PW91 gives Ba2HfO4 (barium hafnium oxide) in #139 a conventional cell volume of 238.6 Å³, a number of atoms in the cell of 14 and a volume per atom of 17.04 Å³.

r2SCAN+rVV10 gives Sc2WTe5 (scandium tungsten telluride) in #1 a conventional cell volume of 915.5 Å³ and a number of formula units Z of 4.

PET-OMat-S (machine-learned potential) gives AgCu2O4 (silver copper oxide) in #74 a conventional cell volume (28 atoms) of 368.7 Å³ and a volume per atom of 13.17 Å³.

DFT-PBEsol gives SnPbSi4C5Ge in #8 a conventional cell volume of 330.0 Å³ and a number of formula units Z of 2.

DFT-PBEsol gives In5Ga2Sb7 in R3m a conventional cell volume (hexagonal axes) of 1383 Å³ and a number of formula units Z of 3.

MACE-MPA-0+D3(BJ) (machine-learned potential) predicts that SrScAgTe3 in C2/m has a conventional cell volume (24 atoms) of 692.8 Å³ and a volume per atom of 28.87 Å³.

revPBE+D3 predicts that Cu2ZnSnSe4 (copper zinc tin selenide) in #121 has a conventional cell volume of 360.6 Å³ and a number of atoms in the cell of 16.

r2SCAN+D4 gives CsK2Br3 (cesium potassium bromide) in #139 a conventional cell volume of 486.8 Å³ and a number of atoms in the cell of 12.

DFT-PBEsol gives Rh6AgNi intermetallic in #187 a conventional cell volume of 109.1 Å³ and a number of atoms in the cell of 8.

PET-OMat-S (machine-learned potential) predicts that CoPt2Si3 in P21/m has a conventional cell volume (12 atoms) of 163.8 Å³.

HSEsol predicts that BaTm2CuO5 (barium thulium copper oxide) in #62 has a conventional cell volume (Z = 4) of 459.0 Å³.

PET-OMat-S+D3(BJ) (machine-learned potential) predicts that Ca3SSe2 in #164 has a conventional cell volume of 146.2 Å³ and a number of formula units Z of 1.

mBEEF predicts that GaAl4N5 (gallium aluminum nitride) in #44 has a conventional cell volume of 210.6 Å³ and a number of formula units Z of 2.

PET-OMat-S (machine-learned potential) predicts that TiGaSb (titanium gallium antimonide) in #43 has a conventional cell volume of 452.0 Å³ and a number of formula units Z of 8.

rev-vdW-DF2 gives Sn4SiGe5 in R3m a conventional cell volume (hexagonal axes) of 843.2 Å³ and a number of formula units Z of 3.

DFT-r2SCAN predicts that HfCrSi in Pnma has a conventional cell volume of 190.0 Å³ and a number of formula units Z of 4.